First-principles data

CoPt3Ni4 (No. 12); PBEsol+DMFT; electronic heat capacity coefficient γ: 134.88 mJ/(mol K²)
InRuNi2C (No. 123); PBEsol+DMFT; electronic heat capacity coefficient γ: 6.935 mJ/(mol K²)
ZrNi4B4 (No. 137); r²SCAN; energy above hull: 91 meV/atom; cohesive energy: 5.91 eV/atom; states at Fermi level: 0.47 per eV per atom; unenhanced Sommerfeld coefficient: 9.90 mJ/(mol K²); density: 7.26 g/cm³
NbV2Al (No. 225); r²SCAN; isochoric heat capacity (50 K): 11.2 J/(mol K); isochoric heat capacity (100 K): 44.4 J/(mol K); isochoric heat capacity (200 K): 78.8 J/(mol K); isochoric heat capacity (298 K): 89.2 J/(mol K); isochoric heat capacity (600 K): 97.2 J/(mol K); isochoric heat capacity (1000 K): 98.8 J/(mol K)
Nb2CH (No. 156); r2SCAN, harmonic; ratio of the lowest phonon gap's upper edge to its lower (1 if there is no gap) by r2SCAN: 2.17; zero-point energy by r2SCAN: 104.9 meV per atom; vibrational entropy at 298 K by r2SCAN: 62.4 J/(mol K)
Ca3Al3P (No. 11); r²SCAN; energy above hull: 81 meV/atom; cohesive energy: 3.54 eV/atom; states at Fermi level: 0.29 per eV per atom; unenhanced Sommerfeld coefficient: 4.83 mJ/(mol K²); density: 2.25 g/cm³
Th2Pd2In (P4/mbm); r²SCAN; isochoric heat capacity (50 K): 73.0 J/(mol K); isochoric heat capacity (100 K): 107.0 J/(mol K); isochoric heat capacity (200 K): 120.0 J/(mol K); isochoric heat capacity (298 K): 122.5 J/(mol K); isochoric heat capacity (600 K): 124.0 J/(mol K); isochoric heat capacity (1000 K): 124.5 J/(mol K)
La4Mg (No. 166); r²SCAN; energy above hull: 56 meV/atom; cohesive energy: 3.50 eV/atom; states at Fermi level: 1.48 per eV per atom; unenhanced Sommerfeld coefficient: 17.45 mJ/(mol K²); density: 5.49 g/cm³
SrAg2AlSi (No. 44); r²SCAN; energy above hull: 42 meV/atom; cohesive energy: 3.46 eV/atom; states at Fermi level: 0.39 per eV per atom; unenhanced Sommerfeld coefficient: 4.55 mJ/(mol K²); density: 5.62 g/cm³
W3Rh (No. 71); PBEsol+DMFT; electronic heat capacity coefficient γ: 9.168 mJ/(mol K²)
V4Mn3Ir (No. 47); r²SCAN; energy above hull: 65 meV/atom; cohesive energy: 4.73 eV/atom; states at Fermi level: 0.65 per eV per atom; unenhanced Sommerfeld coefficient: 12.16 mJ/(mol K²); density: 8.51 g/cm³; formation energy with spin-orbit coupling: -0.295 eV/atom
BaO3 (Aea2); r²SCAN; isochoric heat capacity (50 K): 24.0 J/(mol K); isochoric heat capacity (100 K): 48.0 J/(mol K); isochoric heat capacity (200 K): 70.0 J/(mol K); isochoric heat capacity (298 K): 80.4 J/(mol K); isochoric heat capacity (600 K): 93.2 J/(mol K); isochoric heat capacity (1000 K): 97.2 J/(mol K)
VCrB4 (No. 47); PBEsol+DMFT; electronic heat capacity coefficient γ: 17.568 mJ/(mol K²)
FeNiSb4 (No. 10); r2SCAN+DMFT at 600 K with a fixed double counting; magnetic ions' share of the states at the poorer edge of the gap by DMFT, taken as 0 if there is no gap or a wide band sets it: 0.00 %; electronic heat capacity coefficient by DMFT: 22.26 mJ/(mol K²)
FeMo3B4 (Pm); PBEsol+DMFT; electronic heat capacity coefficient γ: 39.000 mJ/(mol K²)
Y5Os4Ge10 (No. 127); r²SCAN; energy above hull: 7 meV/atom; cohesive energy: 5.43 eV/atom; states at Fermi level: 0.53 per eV per atom; unenhanced Sommerfeld coefficient: 23.8 mJ/(mol K²); density: 8.75 g/cm³; formation energy with spin-orbit coupling: -0.594 eV/atom
Ca2Pd3AgGe4 (No. 115); r²SCAN; energy above hull: 61 meV/atom; cohesive energy: 4.06 eV/atom; states at Fermi level: 0.44 per eV per atom; unenhanced Sommerfeld coefficient: 10.4 mJ/(mol K²); density: 6.90 g/cm³
Ni2Pd5Pt2 (No. 12); r²SCAN; energy above hull: 46 meV/atom; cohesive energy: 4.59 eV/atom; states at Fermi level: 1.05 per eV per atom; unenhanced Sommerfeld coefficient: 22.14 mJ/(mol K²); density: 13.44 g/cm³; formation energy with spin-orbit coupling: -0.016 eV/atom
Nb3Rh2Ir (No. 123); r²SCAN; energy above hull: 41 meV/atom; cohesive energy: 6.72 eV/atom; states at Fermi level: 0.79 per eV per atom; unenhanced Sommerfeld coefficient: 11.22 mJ/(mol K²); density: 11.93 g/cm³; formation energy with spin-orbit coupling: -0.497 eV/atom
Ti2Pd2GaAl (No. 187); r²SCAN; energy above hull: 20 meV/atom; cohesive energy: 4.68 eV/atom; states at Fermi level: 0.51 per eV per atom; unenhanced Sommerfeld coefficient: 7.20 mJ/(mol K²); density: 7.34 g/cm³
Sc3ZnO (Pm-3m); r2SCAN, harmonic; ratio of the lowest phonon gap's upper edge to its lower (1 if there is no gap) by r2SCAN: 1.15; zero-point energy by r2SCAN: 45.0 meV per atom; vibrational entropy at 298 K by r2SCAN: 131.5 J/(mol K)
BiSn4Te3 (I4/mmm); r2SCAN+rVV10; energy above hull: 40 meV/atom; cohesive energy: 3.16 eV/atom; states at Fermi level: 0.42 per eV per atom; unenhanced Sommerfeld coefficient: 7.92 mJ/(mol K²); density: 7.07 g/cm³; formation energy with spin-orbit coupling: -0.162 eV/atom
B19 VPt; PBEsol+DMFT; electronic heat capacity coefficient γ: 6.192 mJ/(mol K²)
Ti6Al2O (No. 164), (0001) surface plane, 4.6 Å film; PBEsol+DMFT; electronic heat capacity coefficient γ: 46.026 mJ/(mol K²)
a-SiC0.45N0.217 (ρ = 2.200 g/cm³); r2SCAN+rVV10 (remark: a learned potential made the glass); vibrational entropy at 300 K: 1.68 k_B per atom; zero-point energy: 87.8 meV/atom
Sc8Te (No. 189); r²SCAN; isochoric heat capacity (50 K): 58.5 J/(mol K); isochoric heat capacity (100 K): 142.2 J/(mol K); isochoric heat capacity (200 K): 198.0 J/(mol K); isochoric heat capacity (298 K): 211.5 J/(mol K); isochoric heat capacity (600 K): 221.4 J/(mol K); isochoric heat capacity (1000 K): 223.2 J/(mol K)
Zn4P6N12S (No. 217); r²SCAN; isochoric heat capacity (50 K): 34 J/(mol K); isochoric heat capacity (100 K): 117 J/(mol K); isochoric heat capacity (200 K): 248 J/(mol K); isochoric heat capacity (298 K): 340 J/(mol K); isochoric heat capacity (600 K): 483 J/(mol K); isochoric heat capacity (1000 K): 536 J/(mol K)
Ti2Pt2InAl (No. 187); r²SCAN; energy above hull: 78 meV/atom; cohesive energy: 5.25 eV/atom; states at Fermi level: 0.54 per eV per atom; unenhanced Sommerfeld coefficient: 7.68 mJ/(mol K²); density: 10.57 g/cm³; formation energy with spin-orbit coupling: -0.782 eV/atom
VWRu (No. 129); r²SCAN; energy above hull: 101 meV/atom; cohesive energy: 6.43 eV/atom; states at Fermi level: 0.59 per eV per atom; unenhanced Sommerfeld coefficient: 4.17 mJ/(mol K²); density: 12.99 g/cm³; formation energy with spin-orbit coupling: -0.111 eV/atom
MgSb3 (No. 63); r2SCAN+rVV10; energy above hull: 125 meV/atom; cohesive energy: 2.63 eV/atom; states at Fermi level: 0.56 per eV per atom; unenhanced Sommerfeld coefficient: 5.24 mJ/(mol K²); density: 5.76 g/cm³; formation energy with spin-orbit coupling: -0.085 eV/atom
HfTiFe4Al2 (P4/nmm), 2 + 2 superlattice; PBEsol+DMFT; electronic heat capacity coefficient γ: 46.008 mJ/(mol K²)
YAsTe (No. 62); r2SCAN+rVV10; energy above hull: 36 meV/atom; cohesive energy: 4.66 eV/atom; states at Fermi level: 0.18 per eV per atom; unenhanced Sommerfeld coefficient: 1.26 mJ/(mol K²); density: 6.39 g/cm³; formation energy with spin-orbit coupling: -1.350 eV/atom